Computed values

Within r2SCAN+rVV10 shifted to the HSE06 gap, rhombohedral Rb2K2HgP2 in R-3m, rhombohedral is found to have a calculated optical absorption onset relative to Eg of 0.70 eV, an energy at which direct absorption first reaches 10 per micrometre of 2.51 eV, an optical absorption coefficient for vertical transitions at a wavelength of 589 nm of 0.63 per μm and a maximum theoretical PV efficiency for a 0.5-micrometer-thick absorber (direct absorption only) of 14.1 %. Within r2SCAN+rVV10 shifted to the HSE06 gap, monoclinic MnNb2S6 in C2/m, monoclinic is found to have a calculated optical absorption onset relative to Eg of 0.35 eV, an energy at which direct absorption first reaches 10 per micrometre of 0.77 eV, an optical absorption coefficient for vertical transitions at a wavelength of 589 nm of 24 per μm and a maximum theoretical PV efficiency for a 0.5-micrometer-thick absorber (direct absorption only) of 0.2 %. Within r2SCAN shifted to the HSE06 gap, TbDy2YN4 in P2/m (remark: 4f levels left out) is found to have a calculated optical absorption onset relative to Eg of 0.30 eV, an energy at which direct absorption first reaches 10 per micrometre of 1.35 eV, an optical absorption coefficient for vertical transitions at a wavelength of 589 nm of 21 per μm and a maximum theoretical PV efficiency for a 0.5-micrometer-thick absorber (direct absorption only) of 23.0 %. Within r2SCAN+rVV10 shifted to the HSE06 gap, Ba2CrSe4 in Pnma is found to have a calculated optical absorption onset relative to Eg of 0.22 eV, an energy at which direct absorption first reaches 10 per micrometre of 1.41 eV, an optical absorption coefficient for vertical transitions at a wavelength of 589 nm of 15 per μm and a maximum theoretical PV efficiency for a 0.5-micrometer-thick absorber (direct absorption only) of 28.1 %. Within r2SCAN+U+rVV10 shifted to the HSE06 gap, triclinic K2InVCl6 in P-1, triclinic is found to have a calculated optical absorption onset relative to Eg of 0.02 eV and an energy at which direct absorption first reaches 10 per micrometre of 1.88 eV. Within r2SCAN+rVV10 shifted to the HSE06 gap, rhombohedral Pb2SeBr2 in R-3m, rhombohedral is found to have a calculated optical absorption onset relative to Eg of 0.57 eV, an energy at which direct absorption first reaches 10 per micrometre of 3.09 eV, an optical absorption coefficient for vertical transitions at a wavelength of 589 nm of 0.25 per μm and a maximum theoretical PV efficiency for a 0.5-micrometer-thick absorber (direct absorption only) of 12.3 %. orthorhombic lead monosulfide in Pnma, orthorhombic was studied in r2SCAN+rVV10 shifted to the HSE06 gap, where its calculated optical absorption onset relative to Eg equals 0.14 eV, its energy at which direct absorption first reaches 10 per micrometre equals 2.25 eV, its optical absorption coefficient for vertical transitions at a wavelength of 589 nm equals 4.5 per μm and its maximum theoretical PV efficiency for a 0.5-micrometer-thick absorber (direct absorption only) equals 23.9 %. monoclinic AgBSe2 in C2/c, monoclinic was studied in r2SCAN+rVV10 shifted to the HSE06 gap, where its calculated optical absorption onset relative to Eg equals 0.41 eV, its energy at which direct absorption first reaches 10 per micrometre equals 2.82 eV, its optical absorption coefficient for vertical transitions at a wavelength of 589 nm equals 0.00 per μm and its maximum theoretical PV efficiency for a 0.5-micrometer-thick absorber (direct absorption only) equals 12.5 %. monoclinic SrMnN2 in P21/c, monoclinic was studied in r2SCAN shifted to the HSE06 gap, where its calculated optical absorption onset relative to Eg equals 0.17 eV, its energy at which direct absorption first reaches 10 per micrometre equals 1.25 eV, its optical absorption coefficient for vertical transitions at a wavelength of 589 nm equals 35 per μm and its maximum theoretical PV efficiency for a 0.5-micrometer-thick absorber (direct absorption only) equals 27.3 %. trigonal Bi2TeSeBr2 in P3m1, trigonal was studied in r2SCAN+rVV10 shifted to the HSE06 gap, where its calculated optical absorption onset relative to Eg equals 0.10 eV, its energy at which direct absorption first reaches 10 per micrometre equals 2.65 eV, its optical absorption coefficient for vertical transitions at a wavelength of 589 nm equals 1.2 per μm and its maximum theoretical PV efficiency for a 0.5-micrometer-thick absorber (direct absorption only) equals 23.6 %. Within r2SCAN+rVV10 shifted to the HSE06 gap, tetragonal Rb10O3Br4 in I4/mmm, tetragonal is found to have a calculated optical absorption onset relative to Eg of 0.17 eV, an energy at which direct absorption first reaches 10 per micrometre of 5.66 eV, an optical absorption coefficient for vertical transitions at a wavelength of 589 nm of 1.7 per μm and a maximum theoretical PV efficiency for a 0.5-micrometer-thick absorber (direct absorption only) of 21.8 %. KHC5O4S2 in P21/c was studied in r2SCAN+rVV10 shifted to the HSE06 gap, where its calculated optical absorption onset relative to Eg equals 0.00 eV, its energy at which direct absorption first reaches 10 per micrometre equals 3.77 eV, its optical absorption coefficient for vertical transitions at a wavelength of 589 nm equals 3.0 per μm and its maximum theoretical PV efficiency for a 0.5-micrometer-thick absorber (direct absorption only) equals 23.6 %. tetragonal germanium(II) selenide in I4/m, tetragonal was studied in r2SCAN+rVV10 shifted to the HSE06 gap, where its calculated optical absorption onset relative to Eg equals 0.29 eV, its energy at which direct absorption first reaches 10 per micrometre equals 2.15 eV, its optical absorption coefficient for vertical transitions at a wavelength of 589 nm equals 7.7 per μm and its maximum theoretical PV efficiency for a 0.5-micrometer-thick absorber (direct absorption only) equals 21.5 %. Within r2SCAN shifted to the HSE06 gap, trigonal PbCrOsO6 in P312, trigonal is found to have a calculated optical absorption onset relative to Eg of 0.02 eV, an energy at which direct absorption first reaches 10 per micrometre of 0.97 eV, an optical absorption coefficient for vertical transitions at a wavelength of 589 nm of 20 per μm and a maximum theoretical PV efficiency for a 0.5-micrometer-thick absorber (direct absorption only) of 23.6 %. In2ThSnTe4 in P2/m was studied in r2SCAN+rVV10 shifted to the HSE06 gap, where its calculated optical absorption onset relative to Eg equals 0.63 eV, its energy at which direct absorption first reaches 10 per micrometre equals 1.63 eV, its optical absorption coefficient for vertical transitions at a wavelength of 589 nm equals 33 per μm and its maximum theoretical PV efficiency for a 0.5-micrometer-thick absorber (direct absorption only) equals 12.2 %. Within r2SCAN shifted to the HSE06 gap + SOC, tetragonal Cs2SrCaBi2 in P-4m2, tetragonal is found to have a calculated optical absorption onset relative to Eg of 0.31 eV, an energy at which direct absorption first reaches 10 per micrometre of 2.00 eV, an optical absorption coefficient for vertical transitions at a wavelength of 589 nm of 13 per μm and a maximum theoretical PV efficiency for a 0.5-micrometer-thick absorber (direct absorption only) of 24.5 %.